Computed values

| crystal | symmetry | system | functional | phonon thermal conductivity (κph) [W/(m K)] | lattice contribution to thermal conductivity in the isotopically pure limit [W/(m K)] | lattice thermal conductivity at a grain size of 100 nm [W/(m K)] | phonon thermal diffusivity [mm²/s] | volumetric specific heat at constant volume [MJ/(m³ K)] | heat-capacity-weighted anharmonic linewidth (% of frequency) |
|---|---|---|---|---|---|---|---|---|---|
| Mg4Te3Se | P-4m2 | at 300 K | r2SCAN+rVV10 | 10 | 11 | 4.8 | 8.2 | 1.23 | 0.78 |